Calculated properties

[HISS] AlC4TaTi6 [P-6m2]: electronic DOS in a window of about ±0.4 eV centered on the Fermi energy = 0.355 states/eV per atom
[r²SCAN+rVV10] Fm-3m VN(100) on P21/c MoO2(010): separation work = 1.14 J/m², shortest interfacial contact distance = 1.85 Å, work function difference (film minus the substrate) = -2.29 eV